Simulation summary

With r2SCAN, we obtain for Ir5In2B4 in #8 a D(E_F) with spin-orbit interaction of 0.30 per eV per atom.